Ce4O4Se3 (Amm2, No. 38) by r²SCAN -> average QTAIM charge of Ce 2.03 e, average QTAIM charge of O -1.34 e, average QTAIM charge of Se -0.91 e
La3Ge (Pnma, No. 62) by r²SCAN -> average QTAIM charge of La 0.66 e, average QTAIM charge of Ge -1.98 e
Ni5IrGe2 (Pbam, No. 55) by r²SCAN -> average QTAIM charge of Ni 0.01 e, average QTAIM charge of Ir -0.75 e, average QTAIM charge of Ge 0.36 e
TaNb2Rh (P42/mmc, No. 131) by r²SCAN -> average QTAIM charge of Ta 0.54 e, average QTAIM charge of Nb 0.64 e, average QTAIM charge of Rh -1.82 e
Ba2AuP2 (C2/m, No. 12) by r2SCAN+rVV10 -> average QTAIM charge of Ba 1.31 e, average QTAIM charge of Au -0.55 e, average QTAIM charge of P -1.03 e
NaNiAl3Cl12 (P21/c, No. 14) by r2SCAN+U+rVV10 -> average QTAIM charge of Na 0.90 e, average QTAIM charge of Ni 1.17 e, average QTAIM charge of Al 2.46 e, average QTAIM charge of Cl -0.79 e
Y3Mg3Rh2Cu (P-62m, No. 189) by r²SCAN -> average QTAIM charge of Y 1.54 e, average QTAIM charge of Mg 1.33 e, average QTAIM charge of Rh -2.83 e, average QTAIM charge of Cu -2.96 e
Ta2Se (C2/m, No. 12) by r²SCAN -> average QTAIM charge of Ta 0.52 e, average QTAIM charge of Se -1.04 e